DFT results

With hybrid DFT (HSE06), we obtain for cryolite-type sodium hexafluoromanganate(III) an electronic part of the relative permittivity (εel) of 2.00, a refractive index n of 1.42, an optical anisotropy Δn of 0.038, a normal-incidence reflectance below the band gap of 0.030 and an electronic polarizability of 7.41 Å³ per formula unit.
With DFT (r2SCAN), we obtain for Ba₃Pd₂In₉ (Immm) a stiffness matrix element C44 of 28.2 GPa, a stiffness matrix element C55 of 30.4 GPa and a stiffness matrix element C66 of 26.4 GPa.
With DFT (r2SCAN), we obtain for silver hexafluoroarsenate (R3̄) a first moment of the normalized silver partial phonon density of states of 70 cm-1, a first moment of the normalized arsenic partial phonon density of states of 345 cm-1 and a first moment of the normalized fluorine partial phonon density of states of 341 cm-1.
With DFT (r2SCAN), we obtain for Ca₃Ni₂Al₇ (R3̄m) a hyperbolic bandwidth of 0.00 eV and an average interband contribution to Im(ε) in the 800–2500 nm range of 37.
Calculations on Mg₄HfAu₅ (P4/mmm) with DFT (r2SCAN) yield a modulus of rigidity (G) of 36.0 GPa, an elastic modulus of 96.3 GPa, a Poisson's ratio σ of 0.34, a ρ_calc of 11.7 g/cm3, a bulk modulus −V(∂P/∂V) of 99.1 GPa and a universal anisotropic index of 2.0.
With r2SCAN with HSE06 band edges, we obtain for an O vacancy in In₃GaO₆ (Ia3̄) (defect formation energy minimized over growth conditions) (remark: further charges may be stable) a formation energy (EF = Eg/2) of -1.20 eV.
Calculations on InTeS (P2₁/c) (start: HSE06) with G0W0 from HSE06 yield a minimum direct G0W0 band gap (HSE06 starting point) of 1.31 eV and an excess of the smallest direct quasiparticle bandgap over the fundamental one in one-shot GW from HSE06 of 0.51 eV.
Calculations on the (001) facet of Pd₃Bi (Pmma) (outermost layer half a plane of Pd, subsurface PdBi) with DFT (r2SCAN) yield a workfunction of 4.55 eV.
Calculations on YCuZnAl (R3m) with hybrid DFT (HSE06) yield an E_f of -0.35 eV atom⁻¹.
With hybrid DFT (HSE06), we obtain for AuCuGa₂Se₄ (I4̄) a mean atomic volume of 23.4 Å^3/atom.
Calculations on V₅GaB₂ (I4/mcm) with DFT (r2SCAN) yield an Im ε_inter at ħω = 3 eV of 19 and an Im ε_inter at ħω = 5 eV of 10.
With hybrid DFT (HSE06), we obtain for InAl₃P₂Sb₂ (Cm) ((001) biaxial strain, ε = +1%) a lattice constant a of 13.89 Å, a b-axis lattice constant of 4.232 Å, a unit-cell edge length c of 7.211 Å, a ρ_calc of 3.992 g/cm3, a nearest-neighbor distance averaged over all atoms of 2.475 Å and a shortest Al–neighbor distance in the first coordination shell of 2.381 Å.